DFT results

At the r2SCAN+rVV10 level, MoNb2O7 (space group P2_1/c) shows a cell volume V (40 atoms) of 464.4 Å³ and a volume per atom of 11.61 Å³. According to r²SCAN, GaN5Zr3 (space group Cmcm) has a cell volume V (Z = 4) of 419.0 Å³. At the PBE level, FeO6Pb2Zr (space group Fm-3m) (remark: doubtful) shows a cell volume V (Z = 4) of 507.8 Å³. According to HSE06, Mg2AlSiSe4 (space group P-3m1) has a cell volume V of 372.3 Å³ and a number of formula units Z of 2. At the PET-OMAD-S (machine-learned potential) level, CGe5 (space group I-4m2) shows a cell volume V (Z = 2) of 224.3 Å³. According to EAM (force field), PdPt8 (space group I4/mmm) has a cell volume V (Z = 2) of 269.9 Å³. At the LDA level, Y4As2S3 (space group P-6m2) shows a cell volume V of 216.2 Å³ and a number of formula units Z of 1. At the MACE-MPA-0 (machine-learned potential) level, CuMnPd4 (space group P-1) shows a cell volume V (6 atoms) of 89.07 Å³. At the r2SCAN+D3(BJ) level, AlF4Ga3S4 (space group P3m1) shows a cell volume V of 229.0 Å³ and a number of formula units Z of 1. According to MS2, fcc rhodium has a cell volume V of 54.65 Å³ and a number of atoms in the cell of 4. At the r²SCAN level, potassium orthovanadate (space group I-42m) shows a cell volume V (16 atoms) of 321.6 Å³. According to B3LYP, FIrO15Pt7 (space group P3_2) has a cell volume V of 736.6 Å³, a number of atoms in the cell of 72 and a volume per atom of 10.23 Å³. According to r²SCAN, CuO4V2 (space group Fd-3m) has a cell volume V of 576.8 Å³, a number of formula units Z of 8 and a volume per atom of 10.30 Å³. According to PET-OMat-S (machine-learned potential), BaSr2CaS4 (space group P2/m) has a cell volume V of 226.3 Å³ and a number of atoms in the cell of 8. According to MACE-MPA-0 (machine-learned potential), Au2O4PbSn (space group P-3m1) has a cell volume V (Z = 1) of 137.2 Å³ and a volume per atom of 17.15 Å³. According to HISS, Au4Ba2LiMgZn4 (space group C2/m) has a cell volume V (Z = 2) of 545.4 Å³.